{"formula": "Zn2SnPbSb4", "sg": "#82", "xc": "r²SCAN", "min. optical phonon freq. at Γ (imag. as negative) [cm⁻¹]": 42.75}
{"formula": "Tl2SrCeS4", "sg": "#10", "xc": "r²SCAN+rVV10", "shortest Ce–S bond length [Å]": 2.69, "shortest Sr–S bond length [Å]": 2.95, "shortest Tl–S bond length [Å]": 3.14}
{"formula": "grossular garnet Ca3Al2Si3O12", "xc": "revPBE", "elastic tensor component C33 [GPa]": 271, "elastic tensor component C44 [GPa]": 90.3, "elastic tensor component C66 [GPa]": 90.3, "experimental value": "C44 = 104.6 GPa (grossular, garnet, single crystal, 298 K, 99 mol% grossular)"}
{"formula": "CsNpTiTe5", "sg": "#51", "xc": "HSE06", "calculated band gap [eV]": 0.0}